| crystal | space group | system | method | remark | calculated E_gap [eV] | expt. |
|---|---|---|---|---|---|---|
| BiIn4Te2 | C2/m, #12 | - | r²SCAN+rVV10 | - | 0.0 | - |
| neodymium ferrite | Pnma, #62 | - | HSEsol | 4f levels left out | 3.5 | optical gap = 2.06 eV (orthorhombic) |
| RuK2O3 | P63/m, #176 | - | HSE | - | 3.4 | - |
| C4Cl4S3 | P-1, #2 | biaxially strained by +1.5% in the (001) plane | HSE06+D3 | - | 3.2 | - |